formula, space group, system, lab value, method, remark, result
Sr2Ni3CuP4, "P-4m2, #115", -, -, r2SCAN meta-GGA, "metallic, and in good metals electrons carry most of the heat", ratio of bulk to shear moduli (K/G) 1.73; longitudinal wave speed cL 5.76 km/s; transverse sound velocity 3.29 km/s; vm 3.66 km/s; Debye temperature 435 K; minimum lattice thermal conductivity κ_min 1.1 W/m-K
NdAgPb, "P63mc, #186", -, -, r2SCAN + SOC, "The undoped crystal's own electrons and holes change the coefficient by 10 μV/K or more up to 10²⁰ per cm³ at 300 K, up to 10²⁰ at 600 K and up to 10²⁰ at 900 K, and the second set's often at heavier doping and lower temperature too. Those values, of which some even have their sign reversed, hang on the overlap, and on giving electrons and holes the same relaxation time. r2SCAN can close a real gap. In the DFT code and without spin-orbit coupling, HSE06 gives these bands no gap", ratio of electrical conductivity to relaxation time at 300 K without doping 44 ×10¹⁸ per Ω m s; ratio of electrical conductivity to relaxation time at 600 K without doping 44 ×10¹⁸ per Ω m s; ratio of electrical conductivity to relaxation time at 900 K without doping 47 ×10¹⁸ per Ω m s
BaCaAu2Ge2, P-3m1, -, -, r2SCAN meta-GGA, -, interband imaginary permittivity ε″ at 3 eV 9.8; interband imaginary permittivity ε″ at 5 eV 6.1
Nb3GaC, "Cmcm, #63", dilute C-site O, -, r2SCAN meta-GGA, with a chemical potential of -1.79 eV for the replaced atom, enthalpy of dissolution of the solute from its elemental form -3.83 eV
YMo2Si2C, "P4/mmm, #123", "Si-site Ga, 1 of 16 replaced", -, DFT-LDA, -, mean density of states in a window of roughly ±0.4 eV centred on EF 0.539 states/eV per atom
Sn2BiSbSe2S3, Cm, -, -, DFT-LDA, -, spectral reflectance at 589 nm 56.19 %; 589 nm refractive index 3.997; k (589 nm) 3.395; 193 nm refractive index 1.077; k (193 nm) 1.615
Ba4In2N, I41/amd, -, -, r2SCAN meta-GGA, -, formation energy -0.6 eV atom⁻¹
NaScAs2O7, "C2, #5", +1% isotropic strain within the (001) plane, -, HSE06 hybrid DFT, -, calculated bandgap energy 5.7 eV
LiO2Cl, Cmcm, -, -, MACE-MPA-0+D3(BJ) (machine-learned potential), -, formation energy -0.9 eV atom⁻¹
sodium trihydrogen selenite, "P21/c, #14", -, "density = 3.2 g/cm³ (298 K, directly measured density)", r2SCAN meta-GGA, -, rigidity modulus 14.3 GPa; Young's modulus of elasticity 35.2 GPa; Poisson's ratio 0.23; D_calc 3.24 g/cm3; bulk modulus under hydrostatic loading 19.5 GPa; universal anisotropy factor AU 1.4
Sr6ZnGa2, "Immm, #71", -, -, r2SCAN meta-GGA, -, closest Ga–Ga contact distance 2.51 Å; NN Sr–Ga separation 3.28 Å; NN Sr–Zn separation 3.47 Å
Pb4Br4I3Cl, "Cm, #8", -, -, r2SCAN+rVV10, doubtful, hole effective mass (harmonic mean over directions) 1.680 m0
P63/mmc RhTe(10-10) on Pm-3m NbO(100), -, -, -, r2SCAN+rVV10, -, W_sep 2.77 J/m2; shortest film–substrate distance 2.61 Å; contact potential difference 1.34 eV
glauberite (sodium calcium sulfate), -, mobile electrons, -, HSE06 + SOC, -, thermopower at 900 K for a doping level of 1e+18 cm⁻³ -555 μV/K; thermopower at 900 K for a doping level of 1e+19 cm⁻³ -358 μV/K; thermopower at 900 K for a doping level of 1e+20 cm⁻³ -173 μV/K
USiPO, "Pmc21, #26", -, -, r2SCAN meta-GGA, -, total magnetic moment per atom 0.0 μ_B/atom
KLaSiS4, P21/m, "S vacancy, site 4f at 0.5 0.0 0.23", -, r2SCAN+rVV10 with HSE06 band edges, "further charges may be stable; The perfect crystal gains by a distortion that a defect or a carrier set off in another calculation, so it is probably unstable at 0 K, and these numbers are for the undistorted form", zero-phonon transition energy for hole capture by the q = +1 defect 1.83 eV; classical barrier for nonradiative hole capture in charge state +1 0.01 eV